* GaAl2PSb2 [P3m1]: DFT-LDA unit cell volume (6 atoms) 151.4 Å³
* Sr8RuPt3 [Pm-3m]: TM cell volume (Z = 1) 390.5 Å³
* tetragonal RuNiGe2 [P4/mmm]: PET-OMat-S (machine-learned potential) cell volume V 54.18 Å³, number of atoms in the cell 4
* cubic Ba2CdSeO6 [Fm-3m]: r2SCAN meta-GGA unit cell volume (Z = 4) 548.4 Å³
* rhombohedral Ga5PBi3Sb [R3m]: DFT (PBEsol) conventional cell volume (hexagonal axes) 858.7 Å³, number of atoms in the cell 30
* NbVAl [Imma]: r2SCAN meta-GGA volume of the unit cell 186.7 Å³, number of atoms in the cell 12
* spinel FeCr2S4 [Fd-3m]: revPBE+D3 (remark: D3 may have made this false) cell volume 968.2 Å³, number of atoms in the cell 56
* Mo3S5Se [R3]: GFN1-xTB (tight binding) (remark: doubtful: it relaxed to a cell whose proportions differ from the given one's by over 8%) cell volume V (hexagonal axes, 27 atoms) 514.2 Å³
* monoclinic Tl2S [C2/m]: r2SCAN meta-GGA volume of the unit cell (Z = 4) 364.9 Å³, volume per atom 30.41 Å³
* Ta2Pd [P4/nmm]: DFT (PBEsol) unit cell volume 99.57 Å³, number of formula units Z 2
* SrMg2PtIn [I4mm]: r2SCAN meta-GGA unit cell volume 247.5 Å³, number of atoms in the cell 10, volume per atom 24.75 Å³
* cubic Al4Ge3 [Fd-3m]: r2SCAN meta-GGA volume of the unit cell 1208 Å³, number of formula units Z 8